Simulation summary

Ga<sub>3</sub>AsS<sub>3</sub> (space group Cm) / r2SCAN / powder d 21.2 pm/V / largest d with pump and harmonic polarised alike 39.5 pm/V / Miller ratio 0.124 pm/V
Ga<sub>2</sub>SiS (space group I-42d) / r2SCAN / powder d 60.2 pm/V / largest d with pump and harmonic polarised alike 82.2 pm/V / Miller ratio 0.077 pm/V